Co<sub>9</sub>FeMn<sub>2</sub> [P4/mmm, no. 123] | WC (remark: another spin order may be lower) | net magnetic moment 19.68 μB per formula unit
TiFeN<sub>2</sub> [R-3m, no. 166] | r²SCAN | net magnetic moment 0.00 μB per formula unit